DFT results

[r2SCAN with spin–orbit coupling] CrFe14Zn (Cmmm, No. 65): MAE/V = 0.40 MJ/m³, magnetocrystalline anisotropy energy = 0.032 meV per magnetic atom, magnetic anisotropy field H_K = 0.49 T, dimensionless magnetic hardness (κ) = 0.35, theoretical (BH)_max = 606 kJ/m³, magnetization due to electron spin = 2.05 T
[r²SCAN] MnPt6Zn (P4/mmm, No. 123): logarithmic derivative of the magnetic moment with respect to volume = 0.41, bulk modulus under hydrostatic loading = 231 GPa
[r2SCAN shifted to the HSE06 gap] full-Heusler Fe2ZrSi: refractive index n (λ → ∞) = 4.26, electronic dielectric constant = 18.2, refractive index at a wavelength of 589 nm = 5.43, direct absorption onset at α = 1 μm⁻¹ = 2.14 eV, theoretical onset energy in excess of the band gap E_g = 0.03 eV, direct absorption onset at α = 10 μm⁻¹ = 2.21 eV
[r²SCAN] ZnSnSbP (Cc, No. 9): temperature coefficient of the valence band edge at 300 K (fixed lattice) = 0.07 meV/K, VBM ZPR (fixed lattice) = 12 meV, VBM renormalization at 300 K without thermal expansion = 28 meV
[r2SCAN with spin–orbit coupling] G-La2Si2O7 (P21/c), electrons (remark: The electrons are so heavy that they may hop rather than move in bands, which the calculation assumes): highest power factor normalised by the relaxation time at 300 K = 1.7 ×10¹⁰ W/(m K² s), highest power factor normalised by the relaxation time at 600 K = 1.4 ×10¹⁰ W/(m K² s), highest power factor normalised by the relaxation time at 900 K = 1.1 ×10¹⁰ W/(m K² s)
[r²SCAN] Ba3(BO3)As (P63/mmc, No. 194), neutral vacant B site, B-rich conditions: formation enthalpy = 8.93 eV
[r²SCAN] Na3BrI2 (Imm2, No. 44): theoretical band-gap energy = 4.26 eV
[r²SCAN] MgZrAu4 (C2/m, No. 12): plasma frequency = 4.34 eV, root mean square (RMS) electron velocity on the Fermi surface = 6.09 ×10⁵ m/s, ρ_0λ product = 17.2 ×10⁻¹⁶ Ω m², minimum plasma frequency = 3.54 eV, plasma frequency along the direction where it is highest = 4.82 eV, ρλ along the most favorable axis = 13.6 ×10⁻¹⁶ Ω m²
[r²SCAN] alpha-BeSO4: electron effective mass in the ab plane = 0.60 m₀, m_e*[001] = 0.61 m₀
[r²SCAN] ZrV6Ge6 (P6/mmm, No. 191): magnitude of e²qQ/h at the V site = 7.75 MHz, position of the highest-frequency peak in the vanadium NQR spectrum = 1.58 MHz
[GGA-PBEsol] CsRb2Ag3Bi2 (R-3m, No. 166): theoretical band-gap energy = 0.98 eV
[r²SCAN] Pb3Zr2TiO9 (P3m1): theoretical direct gap E_g^dir = 3.29 eV, theoretical band-gap energy (incl. SOC) = 3.10 eV